[r²SCAN] SrCd(SeO3)2 (#14): modulus of rigidity = 16.7 GPa, E-modulus = 43.2 GPa, Poisson ratio (ν) = 0.29, density ρ = 4.59 g/cm³, incompressibility K = 33.4 GPa, universal anisotropy = 1.1
[r²SCAN] SrGaOsO5 (#15), Os-189 Moessbauer spectrometry: Os Mössbauer isomer shift with respect to the ¹⁸⁹Ir source = 0.00 mm/s
[HSE] Hf4O (#221): calculated electronic band gap = 0.00 eV
[rVV10] C27H20OS2 (#2): cell volume per atom = 10.2 Å3/atom
[r²SCAN] NaSi2BO6 (C2/c): ΔE_hull = 19 meV/atom, atomization energy per atom = 6.16 eV/atom, density ρ = 2.77 g/cm³
[revTPSS] ScAu2 (I4/mmm): unit cell dimension a = 3.507 angstrom, lattice constant c = 8.740 angstrom; vs experiment: a = 3.508, c = 8.725 Å (MoSi2 type)
[GGA-PBEsol] Sc5SiSe4S (#12): cell volume per atom = 20.8 Å3/atom
[r2SCAN+rVV10] GaSiTe (R-3m): calculated minimum direct energy gap = 1.26 eV, calculated E_g^SOC = 0.71 eV
[r²SCAN] K2PuPd3H12 (#166): magnetisation μ_0M = 0.30 T, spin polarization of the density of states at the Fermi level = 50 %
[GGA-PBEsol] Au2GaAlO4 (#58): Voigt–Reuss–Hill shear modulus = 66.79 GPa, Young's modulus E in the Hill approximation = 178.7 GPa, Poisson's ratio (Hill) = 0.337, polycrystalline longitudinal elastic wave velocity v_l = 5.216 km/s, transverse acoustic velocity v_T in polycrystalline form = 2.584 km/s
[r²SCAN] (131)-oriented FeCo2Ni3Pt3 surface (#5): surface energy γ = 1.91 J/m2
[r2SCAN+rVV10 shifted to the HSE06 gap] N2S3O2 (#15): calculated optical absorption onset relative to E_g = 0.16 eV, absorption threshold for vertical transitions at α = 10 μm⁻¹ = 2.34 eV, α_dir(589 nm) = 0.00 per μm, theoretical maximum power conversion efficiency of a 0.5 μm thick solar cell from direct absorption = 15.1 %